DFT results

r2SCAN+rVV10 with HSE06 band edges predicts that a nickel-for-magnesium substitution in orthorhombic MgZnSe₂ in No. 33 (in the growth that favours it most) (remark: further charges may be stable) has a formation energy with Fermi level at valence band top (charge +2) of 0.92 eV, a formation energy with Fermi level at valence band top (charge +1) of 0.17 eV, a formation energy with Fermi level at valence band top (charge 0) of 0.64 eV, a formation energy with Fermi level at valence band top (charge -1) of 2.88 eV and a formation energy with Fermi level at valence band top (charge -2) of 6.64 eV. r2SCAN with HSE06 band edges predicts that a vacant sulfur site in tetragonal Ag₂MgSiS₄ in No. 82 (in the growth that favours it most) has a formation energy with Fermi level at valence band top (charge +2) of 0.63 eV, a formation energy with Fermi level at valence band top (charge +1) of 1.90 eV, a formation energy with Fermi level at valence band top (charge 0) of 2.20 eV and a formation energy with Fermi level at valence band top (charge -1) of 4.76 eV. r2SCAN+rVV10 with HSE06 band edges predicts that N on Te's site in BiSiTe3 in P-31m (in the growth that favours it most) has a formation energy with Fermi level at valence band top (charge 0) of 3.70 eV and a formation energy with Fermi level at valence band top (charge -1) of 3.72 eV. r2SCAN with HSE06 band edges gives a nitrogen-for-oxygen substitution in M-type HoTaO₄ (site 8f at 0.24 0.47 0.21, in the growth that favours it most) a formation energy with Fermi level at valence band top (charge +3) of -2.04 eV, a formation energy with Fermi level at valence band top (charge +2) of -1.09 eV, a formation energy with Fermi level at valence band top (charge 0) of 2.40 eV and a formation energy with Fermi level at valence band top (charge -1) of 4.28 eV. r2SCAN+rVV10 with HSE06 band edges gives a lanthanum-for-strontium substitution in orthorhombic Sr₂YAlTe₅ in No. 36 (site 4a at 0 0.12 0, in the growth that favours it most) (remark: further charges may be stable) a formation energy with Fermi level at valence band top (charge +1) of -1.11 eV and a formation energy with Fermi level at valence band top (charge 0) of 0.63 eV. r2SCAN with HSE06 band edges gives a vacant antimony site in tetragonal Hf₂Pd₂AlSb in No. 122 (in the growth that favours it most) a formation energy with Fermi level at valence band top (charge +1) of 3.13 eV and a formation energy with Fermi level at valence band top (charge 0) of 3.55 eV. r2SCAN with HSE06 band edges predicts that a vacant arsenic site in orthorhombic FeAs₄ in No. 20 (site 8c at 0.22 0.48 0.7, in the growth that favours it most) has a formation energy with Fermi level at valence band top (charge -1) of 2.48 eV and a formation energy with Fermi level at valence band top (charge -2) of 3.55 eV. r2SCAN+rVV10 with HSE06 band edges predicts that antisite antimony on the silicon sublattice in chalcopyrite ZnSiSb₂ (in the growth that favours it most) (remark: further charges may be stable) has a formation energy with Fermi level at valence band top (charge +1) of 0.21 eV and a formation energy with Fermi level at valence band top (charge 0) of 0.97 eV. r2SCAN with HSE06 band edges predicts that N on O's site in Sr2ScGaO5 in Ima2 (site 4b at 0.25 0.66 0.34, in the growth that favours it most) has a formation energy with Fermi level at valence band top (charge +2) of 1.71 eV, a formation energy with Fermi level at valence band top (charge 0) of 2.09 eV and a formation energy with Fermi level at valence band top (charge -1) of 3.70 eV. r2SCAN+rVV10 with HSE06 band edges predicts that a vacant mercury site in cubic Mg₃HgTe₄ in No. 215 (in the growth that favours it most) has a formation energy with Fermi level at valence band top (charge +2) of 1.50 eV, a formation energy with Fermi level at valence band top (charge -1) of 2.76 eV and a formation energy with Fermi level at valence band top (charge -2) of 3.88 eV. r2SCAN with HSE06 band edges predicts that F on O's site in BaAl2(P2O7)2 in P-1 (site 2i at 0.23 0.64 0.98, in the growth that favours it most) has a formation energy with Fermi level at valence band top (charge +1) of -2.52 eV, a formation energy with Fermi level at valence band top (charge 0) of 1.97 eV and a formation energy with Fermi level at valence band top (charge -1) of 5.67 eV. r2SCAN+rVV10 with HSE06 band edges predicts that Ti on Nb's site in LiNbCl6 in R-3 (in the growth that favours it most) (remark: The perfect crystal gains by a distortion that a defect or a carrier set off in another calculation, so it is probably unstable at 0 K, and these numbers are for the undistorted form) has a formation energy with Fermi level at valence band top (charge +1) of 0.85 eV, a formation energy with Fermi level at valence band top (charge 0) of 1.78 eV and a formation energy with Fermi level at valence band top (charge -1) of 2.73 eV. r2SCAN with HSE06 band edges predicts that an arsenic-for-antimony substitution in tetragonal Nb₂Ir₂GaSb in No. 122 (in the growth that favours it most) has a formation energy with Fermi level at valence band top (charge 0) of 0.12 eV. r2SCAN with HSE06 band edges predicts that Pb on Zr's site in Pb5ZrTi4O15 in Cmm2 (in the growth that favours it most) has a formation energy with Fermi level at valence band top (charge -1) of 2.95 eV and a formation energy with Fermi level at valence band top (charge -2) of 4.59 eV. r2SCAN with HSE06 band edges gives Ge on Mg's site in La2MgGeO6 in R-3 (in the growth that favours it most) a formation energy with Fermi level at valence band top (charge +2) of -5.43 eV, a formation energy with Fermi level at valence band top (charge +1) of -0.70 eV, a formation energy with Fermi level at valence band top (charge 0) of 3.22 eV, a formation energy with Fermi level at valence band top (charge -1) of 8.88 eV and a formation energy with Fermi level at valence band top (charge -2) of 14.31 eV. r2SCAN with HSE06 band edges gives a silicon-for-vanadium substitution in sulvanite (Cu₃VS₄) (in the growth that favours it most) a formation energy with Fermi level at valence band top (charge +1) of 2.34 eV, a formation energy with Fermi level at valence band top (charge 0) of 1.49 eV and a formation energy with Fermi level at valence band top (charge -1) of 2.29 eV. r2SCAN with HSE06 band edges gives a vacant silicon site in hexagonal Bi₂Si₃O₉ in No. 176 (in the growth that favours it most) a formation energy with Fermi level at valence band top (charge +3) of 2.51 eV, a formation energy with Fermi level at valence band top (charge +1) of 4.87 eV, a formation energy with Fermi level at valence band top (charge 0) of 5.76 eV, a formation energy with Fermi level at valence band top (charge -1) of 7.59 eV, a formation energy with Fermi level at valence band top (charge -2) of 9.56 eV and a formation energy with Fermi level at valence band top (charge -3) of 12.75 eV. r2SCAN with HSE06 band edges gives an oxygen-for-fluorine substitution in rhombohedral BaTiF₆ in No. 166 (in the growth that favours it most) a formation energy with Fermi level at valence band top (charge 0) of 2.07 eV and a formation energy with Fermi level at valence band top (charge -1) of 5.55 eV. r2SCAN with HSE06 band edges predicts that a nitrogen-for-oxygen substitution in baddeleyite-type TiO₂ in No. 14 (site 4e at 0.05 0.74 0.54, in the growth that favours it most) (remark: further charges may be stable) has a formation energy with Fermi level at valence band top (charge +2) of 0.35 eV, a formation energy with Fermi level at valence band top (charge +1) of 1.52 eV, a formation energy with Fermi level at valence band top (charge 0) of 3.07 eV and a formation energy with Fermi level at valence band top (charge -1) of 4.27 eV. r2SCAN+rVV10 with HSE06 band edges predicts that S on Bi's site in BiInS3 in Pnma (in the growth that favours it most) (remark: further charges may be stable) has a formation energy with Fermi level at valence band top (charge +1) of 0.31 eV, a formation energy with Fermi level at valence band top (charge 0) of 1.48 eV and a formation energy with Fermi level at valence band top (charge -1) of 2.59 eV. r2SCAN with HSE06 band edges gives a vacant oxygen site in tilasite (CaMg(AsO₄)F) (site 8f at 0.18 0.44 0.92, in the growth that favours it most) (remark: further charges may be stable) a formation energy with Fermi level at valence band top (charge +2) of -4.67 eV, a formation energy with Fermi level at valence band top (charge +1) of -1.54 eV and a formation energy with Fermi level at valence band top (charge 0) of 0.67 eV. r2SCAN with HSE06 band edges gives Sr on K's site in KH3Se2O8 in P21/c (in equilibrium with the phases into which the crystal would decompose) (remark: further charges may be stable) a formation energy with Fermi level at valence band top (charge +1) of -1.97 eV. r2SCAN with HSE06 band edges predicts that a chromium-for-tin substitution in triclinic Ca₂TiSnSi₂O₁₀ in No. 2 (in the growth that favours it most) has a formation energy with Fermi level at valence band top (charge +2) of -2.25 eV, a formation energy with Fermi level at valence band top (charge +1) of -1.48 eV, a formation energy with Fermi level at valence band top (charge 0) of 0.47 eV and a formation energy with Fermi level at valence band top (charge -1) of 3.10 eV. r2SCAN with HSE06 band edges gives a hydrogen interstitial in monoclinic Bi₂Si₂O₇ in No. 12 (in the growth that favours it most) (remark: further charges may be stable) a formation energy with Fermi level at valence band top (charge +1) of -1.52 eV and a formation energy with Fermi level at valence band top (charge -1) of 3.72 eV. r2SCAN+rVV10 with HSE06 band edges gives Pm on K's site in K2Te in Fm-3m (in the growth that favours it most) (remark: further charges may be stable) a formation energy with Fermi level at valence band top (charge +2) of -3.10 eV. r2SCAN with HSE06 band edges predicts that interstitial Zn in α-Zn2V2O7 in C2/c (in the growth that favours it most) (remark: further charges may be stable) has a formation energy with Fermi level at valence band top (charge +2) of -4.35 eV and a formation energy with Fermi level at valence band top (charge +1) of -1.60 eV. r2SCAN with HSE06 band edges gives Co vacancy in CoBO3 in R-3c (in equilibrium with the phases into which the crystal would decompose) a formation energy with Fermi level at valence band top (charge -3) of 10.94 eV. r2SCAN with HSE06 band edges gives a vacant calcium site in orthorhombic CaIn₂S₄ in No. 66 (in the growth that favours it most) a formation energy with Fermi level at valence band top (charge 0) of 2.00 eV and a formation energy with Fermi level at valence band top (charge -2) of 4.14 eV. r2SCAN with HSE06 band edges predicts that an aluminum-for-zinc substitution in orthorhombic BaZn₂Si₂O₇ in No. 63 (in the growth that favours it most) (remark: further charges may be stable) has a formation energy with Fermi level at valence band top (charge +1) of -3.05 eV and a formation energy with Fermi level at valence band top (charge -1) of 7.43 eV. r2SCAN with HSE06 band edges gives a native lithium interstitial in cubic Li₂MgSi in No. 215 (in the growth that favours it most) a formation energy with Fermi level at valence band top (charge +1) of 1.58 eV and a formation energy with Fermi level at valence band top (charge 0) of 2.06 eV. r2SCAN with HSE06 band edges predicts that interstitial O in BaZnP2O7 in P-1 (in the growth that favours it most) (remark: further charges may be stable) has a formation energy with Fermi level at valence band top (charge +1) of 2.10 eV, a formation energy with Fermi level at valence band top (charge 0) of 3.35 eV, a formation energy with Fermi level at valence band top (charge -1) of 6.34 eV and a formation energy with Fermi level at valence band top (charge -2) of 9.11 eV. r2SCAN+rVV10 with HSE06 band edges predicts that a lithium-for-strontium substitution in tetragonal SrBiS₂F in No. 129 (in the growth that favours it most) (remark: further charges may be stable; By its imaginary polar vibration the perfect crystal would distort at 0 K, and these numbers are for the undistorted form) has a formation energy with Fermi level at valence band top (charge 0) of 2.01 eV and a formation energy with Fermi level at valence band top (charge -1) of 2.10 eV.